formula & space group & theory & states at the Fermi level [per eV per atom] \\
\hline
Mg$_{2}$Pt$_{5}$Au & Pbam & r2SCAN meta-GGA & 0.79 \\
ScTiCoRh & P4mm & r2SCAN meta-GGA & 0.43 \\
NdAuSn & P6$_{3}$/mmc & r2SCAN meta-GGA & 0.34 \\
ThAu & Cmcm & r2SCAN meta-GGA & 0.82 \\
La$_{3}$Ni$_{2}$RhSn$_{3}$ & P$\bar{6}$2m & r2SCAN meta-GGA & 0.37 \\
Ca$_{2}$Mg$_{2}$Zn$_{15}$ & R$\bar{3}$m & r2SCAN meta-GGA & 0.33 \\
YCu$_{2}$Zn$_{2}$ & P4/nmm & r2SCAN meta-GGA & 0.47 \\
La$_{2}$Pt$_{4}$Al$_{3}$ & Cmce & r2SCAN meta-GGA & 0.47 \\